At the r2SCAN level, tetragonal RuPaAsH in P4/nmm shows a computed band gap with spin-orbit coupling of 0.00 eV.
According to r2SCAN, orthorhombic AlGa₂RuSc₃Ge₂ in Amm2 has a colour CIELAB (L*) of 75, a colour CIELAB (a*) of 2, a colour CIELAB (b*) of -5 and a colour CIELAB (C*) of 6.
At the PBEsol level, tetragonal Ga₃Co₄Cr in P4/mmm shows an elastic constant C44 of 131.5 GPa, a Poisson's ratio (Hill average) of 0.339, a longitudinal speed of sound in a polycrystal of 5.851 km/s, a transverse speed of sound in a polycrystal of 2.891 km/s and an elastic Debye temperature of 429.5 K.
According to HSE06, NaLi2Nb3O6 in Cm has a computed band gap of 2.4 eV.
According to r2SCAN, the (10-14) surface of Hf3CO4 in R-3m has a surface energy of 1.3 J/m².
At the vdW-DF-cx level, a sheet of HgIrCl6 in C2 (2 layers) shows a spin polarisation near the Fermi level of -12.32 % and a largest spin moment on one atom of 0.170 μB.
At the r2SCAN level, Zr5Ge3B in P63/mcm shows a nearest neighbours (Zr–B) of 2.42 Å, a nearest neighbours (Zr–Ge) of 2.81 Å and a nearest neighbours (Zr–Zr) of 2.83 Å.
At the HSE06 level, cesium silver antimony bromide double perovskite shows a computed least direct gap of 2.66 eV and a computed band gap with spin-orbit coupling of 1.44 eV. When it is measured, the band gap is 1.64 eV (double perovskite, indirect).
According to r2SCAN, tetragonal NbTiY₂Si₂ in P4̄m2 has a nearest neighbours (Nb–Si) of 2.71 Å, a nearest neighbours (Ti–Si) of 2.71 Å and a nearest neighbours (Y–Si) of 2.96 Å.
According to r2SCAN, a trigonal Zn₃CdSe₂Te₂(112̄0) slab in P3m1 (10.5 Å film) has a surface electron affinity of 3.7 eV.
According to r2SCAN, orthorhombic Zn₃NiSr₂ in Pmm2 has a bulk modulus of 44 GPa.
According to vdW-DF2, cubic Fe₄Si₃Ge in Im3̄m (remark: doubtful) has a density of states within about 0.4 eV of the Fermi level of 0.585 states/eV per atom.
According to r2SCAN, PdNiSn4 in P4/mmm (at 4 GPa) has a volume of 21 Å³ per atom.
At the r²SCAN+rVV10 level, U3Sb4 in I-43d shows a unscreened plasma energy of free electrons of 1.21 eV, a lowest plasmon of 15.61 eV, a sunlight absorbed by an opaque piece of 51 %, a daylight through a 10 nm film of 24 % and a mean interband ε2 from 800 to 2500 nm of 26.
At the r²SCAN+rVV10 level, tetragonal BiSn₂Ga in I4̄2d shows a net moment of 0.0 μB per atom.
According to r²SCAN+SOC, monoclinic Al₄Si₂O₉HF₃ in Pc has a valence spin splitting of 0.00 meV and a conduction spin splitting of 0.00 meV.
According to HSE06, tetragonal Ga₃Co₂Mn in P4/mmm has a density of states within about 0.2 eV of the Fermi level of 0.242 states/eV per atom, a spin polarisation near the Fermi level of -15.87 % and a largest spin moment on one atom of 4.244 μB.
At the r²SCAN+SOC level, holes in K2TiSi6O15 in P-1 (remark: The holes are so heavy that they may hop rather than move in bands, which the calculation assumes) shows a Seebeck coefficient at 600 K (doping 1e+18 per cm³) of 755 μV/K, a Seebeck coefficient at 600 K (doping 1e+19 per cm³) of 557 μV/K, a Seebeck coefficient at 600 K (doping 1e+20 per cm³) of 358 μV/K and a Seebeck coefficient at 600 K (doping 1e+21 per cm³) of 154 μV/K.
According to r²SCAN+rVV10, Sn2SeS in Pmc21 has a mean Bader basin volume (Sn) of 23.5 Å³, a mean Bader basin volume (Se) of 29.4 Å³ and a mean Bader basin volume (S) of 27.3 Å³.
At the r2SCAN level, rhombohedral Al₂V₃TaTiC₃ in R3m shows a density of 6.49 g/cm³, an energy above competing phases of 25 meV/atom, a cohesive energy of 6.33 eV/atom and a states at Fermi level of 0.41 per eV per atom.
At the r2SCAN level, Sb migration by the interstitial mechanism in LaAlO3 in R-3c (rhombohedral, charge +1) (remark: r2SCAN's barrier changed by -0.58 eV from the smaller supercell to the larger, so it may not be converged in the cell's size; The lowest form's or the saddle's largest moves, in the smaller cell and then in HSE06, add up to over 0.8 Å, so HSE06's value is less sure) shows a migration barrier (in all three dimensions) of 1.79 eV.
According to r²SCAN+U+rVV10, tetragonal VRb₂Br₄Cl₂ in I4/mmm has an energy above hull of 8 meV/atom and a density of 3.85 g/cm³.
At the HSE06 level, trigonal Ga₃InP₂As₂ in P3m1 (at 2 GPa) shows a change in volume of -2.526 %.
At the r2SCAN level, rhombohedral AlTa₂C in R3m shows an interband ε2 (0.5 eV) of 17, an interband ε2 (0.75 eV) of 21, an interband ε2 (1 eV) of 19, an interband ε2 (1.25 eV) of 18, an interband ε2 (1.5 eV) of 17 and an interband ε2 (2 eV) of 19.